Calculated properties

r2SCAN + SOC run on MgPdO3 in R3c finished: r2SCAN+SOC band gap = 1.01 eV
DFT-r2SCAN run on amorphous TiO2, Sc on Ti's site, mean over sites (remark: the same calculation in HSE06 failed its lab check; a learned potential made the glass) finished: (-/0) thermodynamic transition level above the valence band edge = 0.49 eV